DFT results

CsLiZrF6 (space group P312) / DFT (PBEsol) / conventional cell volume 166.9 Å³ / number of atoms in the cell 9
KAgReBrCl5 (space group P1) / MACE-MPA-0 (machine-learned potential) / conventional cell volume 283.6 Å³ / number of atoms in the cell 9
rutile nickel fluoride (space group P42/mnm) / r2SCAN+D3 / conventional cell volume (Z = 2) 65.70 Å³
Co4IrGa8 (space group P4/mmm) / r2SCAN meta-GGA / conventional cell volume 184.2 Å³ / number of formula units Z 1
Ba2ZrHfO6 (space group P4/mmm) / RPBE / conventional cell volume 153.6 Å³ / number of atoms in the cell 10
antiperovskite Ti3TlC / rSCAN / conventional cell volume (Z = 1) 76.19 Å³ / volume per atom 15.24 Å³
TaRuGe (space group P-62m) / DFT (PBE) / conventional cell volume 140.0 Å³ / number of atoms in the cell 9
hafnium monoxide (space group P-62m) / r2SCAN meta-GGA / conventional cell volume (Z = 3) 74.64 Å³ / volume per atom 12.44 Å³
Ca3MgF8 (space group Pm-3m) / PW91 / conventional cell volume 154.9 Å³ / number of atoms in the cell 12 / volume per atom 12.91 Å³
yttrium nickel borocarbide (space group I4/mmm) / DFT (PBEsol) / conventional cell volume 126.7 Å³ / number of atoms in the cell 12
YGaO3 (space group R32) / MACE-MPA-0 (machine-learned potential) / conventional cell volume (hexagonal axes) 374.2 Å³ / number of formula units Z 6
SrCa12Zn6 (space group Im-3) / r2SCAN meta-GGA / conventional cell volume (38 atoms) 1280 Å³
vacancy-ordered double perovskite rubidium hexachloropalladate / DFT (PBEsol) / conventional cell volume 954.2 Å³ / number of formula units Z 4
Ba3Ti2PbO9 (space group Cmmm) / MACE-MPA-0 (machine-learned potential) / conventional cell volume (30 atoms) 424.9 Å³
Pd4AgTl3 (space group P4/mmm) / r2SCAN meta-GGA / conventional cell volume 144.9 Å³ / number of atoms in the cell 8
inverse Heusler Fe2CoSi / HSEsol / conventional cell volume 172.0 Å³ / number of formula units Z 4
MgZnO2 (space group Cm) / PBEsol+D3 / conventional cell volume 283.0 Å³ / number of formula units Z 6
CoFe (space group Pm-3m) / PET-OMat-S (machine-learned potential) / conventional cell volume (Z = 1) 22.96 Å³ / volume per atom 11.48 Å³
Sn3Ge2C3 (space group Cmm2) / DFT-LDA / conventional cell volume 282.8 Å³ / number of atoms in the cell 16
PdH4 (space group I4/mmm) / r2SCAN meta-GGA / conventional cell volume 68.20 Å³ / number of atoms in the cell 10 / volume per atom 6.820 Å³
tetragonal molybdenum digermanide / DFT (PBEsol) / conventional cell volume (Z = 2) 88.98 Å³
Tl2Ta3NbO11 (space group C2/c) / r2SCAN meta-GGA / conventional cell volume (68 atoms) 863.6 Å³ / volume per atom 12.70 Å³
In6AlN6Sb (space group R3m) / MACE-MPA-0 (machine-learned potential) / conventional cell volume (hexagonal axes, 42 atoms) 766.5 Å³
Pb4Sn2S2Te3Se (space group C2) / HSE12 / conventional cell volume 734.0 Å³ / number of formula units Z 2
elpasolite Rb2NaGdF6 / r2SCAN meta-GGA / conventional cell volume (Z = 4) 706.4 Å³
YIrZn (space group Cmcm) / PET-OMAD-S (machine-learned potential) / conventional cell volume 220.7 Å³ / number of atoms in the cell 12
SrAu5Ga2 (space group Immm) / r2SCAN meta-GGA / conventional cell volume 326.2 Å³ / number of formula units Z 2
Al3CrS6 (space group R3) / r2SCAN meta-GGA / conventional cell volume (hexagonal axes, Z = 3) 530.1 Å³
Sc2MgGa (space group Fm-3m) / r2SCAN meta-GGA / conventional cell volume 323.0 Å³ / number of atoms in the cell 16 / volume per atom 20.19 Å³
UCoGa (space group P-62m) / SevenNet-l3i5 (machine-learned potential) / conventional cell volume 149.4 Å³ / number of formula units Z 3
CaScTiPt2 (space group I-4m2) / DFT (PBEsol) / conventional cell volume 207.4 Å³ / number of atoms in the cell 10 / volume per atom 20.74 Å³
TaMoIr2Si2 (space group Pmc21) / r2SCAN meta-GGA (remark: doubtful) / conventional cell volume (Z = 2) 173.8 Å³